DFT results

monoclinic Mn2LiNaO6 (#15) by r2SCAN+U => unit cell volume 478.8 Å³, number of formula units Z 4, volume per atom 11.97 Å³
Cs2GeI2Br4 (I4/mmm) by r2SCAN+rVV10 => unit cell volume 650.0 Å³, number of formula units Z 2
LaBi12Sc11O36 (P1) by DFT-r2SCAN => unit cell volume (60 atoms) 835.8 Å³, volume per atom 13.93 Å³
1T-HfSe2 (#164) by r2SCAN+D3(BJ) => unit cell volume 75.27 Å³, number of formula units Z 1
trigonal Al2Ga6P7As (#156) by DFT-PBEsol => unit cell volume 327.6 Å³, number of atoms in the cell 16, volume per atom 20.47 Å³
orthorhombic Bi2Sr2O5 (#62) by DFT-PBE => unit cell volume (36 atoms) 709.9 Å³
tetragonal B2NP (#115) by DFT (LDA) => unit cell volume (Z = 1) 33.97 Å³
Pb2SnSeTe2 (C2) by DFT-PBEsol (remark: doubtful: it relaxed to a cell whose proportions differ from the given one's by over 8%) => unit cell volume (12 atoms) 371.1 Å³
trigonal Al2NAs (#156) by MACE-MPA-0 (machine-learned potential) => unit cell volume (4 atoms) 64.00 Å³, volume per atom 16.00 Å³
triclinic PuBeLaN3 (#2) by DFT-r2SCAN => unit cell volume 349.4 Å³, number of atoms in the cell 24
Ag3PbP7 (P21/m) by PET-OMat-S (machine-learned potential) => unit cell volume 484.0 Å³, number of atoms in the cell 22
orthorhombic BaSb (#61) by r2SCAN+rVV10 => unit cell volume (16 atoms) 665.4 Å³
MgV4O10 (P-1) by r2SCAN+U => unit cell volume 182.0 Å³, number of formula units Z 1
Ga7RhMo8O32 (Fmm2) by r2SCAN+U => unit cell volume (Z = 4) 2043 Å³
orthorhombic YC (#63) by DFT (LDA) => unit cell volume 122.0 Å³, number of atoms in the cell 8, volume per atom 15.25 Å³
orthorhombic Ir2TaYSb2 (#31) by DFT-r2SCAN => unit cell volume 257.9 Å³, number of formula units Z 2, volume per atom 21.49 Å³
rock-salt InN (#225) by DFT-r2SCAN => unit cell volume 101.3 Å³, number of atoms in the cell 8, volume per atom 12.67 Å³
hexagonal CoIrNb (#194) by DFT (LDA) => unit cell volume (6 atoms) 80.39 Å³
hexagonal Zn6AgZr2 (#191) by DFT-r2SCAN => unit cell volume (9 atoms) 148.7 Å³
Zr4Mo3C2N2 (I4/mmm) by DFT-r2SCAN => unit cell volume 298.1 Å³, number of formula units Z 2
monoclinic Sn2InAu8 (#12) by DFT-r2SCAN => unit cell volume 421.4 Å³, number of atoms in the cell 22
orthorhombic KIO2F2 (#29) by DFT-r2SCAN => unit cell volume (24 atoms) 419.3 Å³, volume per atom 17.47 Å³
orthorhombic GeSi7 (#25) by DFT (LDA) => unit cell volume 160.6 Å³, number of formula units Z 1
Hg5Se3Te2 (C2/m) by DFT-r2SCAN => unit cell volume 514.7 Å³, number of formula units Z 2
trigonal Zn2Au2YMg (#164) by SevenNet-l3i5 (machine-learned potential) => unit cell volume 118.4 Å³, number of atoms in the cell 6, volume per atom 19.73 Å³
Na2YBiTe2Se2 (P2/m) by DFT-HSE06 => unit cell volume 236.8 Å³, number of atoms in the cell 8
orthorhombic Zr2BiNaO6 (#44) by DFT-HSE06 => unit cell volume 267.6 Å³, number of atoms in the cell 20, volume per atom 13.38 Å³
Mg4SSe2Te (P-4m2) by DFT-PBEsol => unit cell volume (8 atoms) 214.3 Å³, volume per atom 26.79 Å³
rhombohedral CsCl3 (#166) by r2SCAN0 => unit cell volume (hexagonal axes, Z = 3) 384.5 Å³, volume per atom 32.05 Å³
orthorhombic Na3H3O2 (#44) by DFT-r2SCAN => unit cell volume (Z = 2) 174.7 Å³
β-TeO3 by DFT-HSE06 => unit cell volume (hexagonal axes, Z = 6) 276.7 Å³
Ti4CuAl3 (P4/mmm) by optB86b-vdW => unit cell volume 123.7 Å³, number of atoms in the cell 8